| crystal | symmetry | system | functional | remark | result |
|---|---|---|---|---|---|
| HfBi2 | P4/nmm | - | HSE06 | - | density of electronic states g(E) within roughly 0.2 eV on either side of the Fermi level 0.327 states/eV per atom |
| intermetallic CaLaIrZn | Amm2 | - | r2SCAN | - | density of electronic states g(E) within roughly 0.2 eV on either side of the Fermi level 0.630 states/eV per atom; average electron speed at the Fermi level 3.687 10⁵ m/s |
| intermetallic V5Pt | C2/m | - | HSE06 | - | density of electronic states g(E) within roughly 0.2 eV on either side of the Fermi level 0.468 states/eV per atom; Hill-averaged shear modulus GH 82.28 GPa; Hill-averaged Young's modulus 221.2 GPa; Voigt-Reuss-Hill Poisson ratio ν_VRH 0.344; aggregate compressional wave velocity VP 6.067 km s⁻¹; transverse elastic wave velocity in the polycrystal 2.958 km s⁻¹ |
| Tl4SSe | C2/m | -0.8% biaxial strain in the (010) plane | HSE03 | - | density of electronic states g(E) within roughly 0.2 eV on either side of the Fermi level 0.051 states/eV per atom |
| LaScZn2 | P4/mmm | (110) surface, 9.7 Å film | PBEsol | doubtful | density of electronic states g(E) within roughly 0.2 eV on either side of the Fermi level 1.186 states/eV per atom |
| intermetallic PdCuSn | I4/mmm | - | optB86b-vdW | - | density of electronic states g(E) within roughly 0.2 eV on either side of the Fermi level 0.366 states/eV per atom |
| alpha-NiS | - | - | LDA | - | density of electronic states g(E) within roughly 0.2 eV on either side of the Fermi level 0.580 states/eV per atom |
| C15 TiCr2 | - | under 12 GPa | r2SCAN+rVV10 | - | density of electronic states g(E) within roughly 0.2 eV on either side of the Fermi level 0.482 states/eV per atom |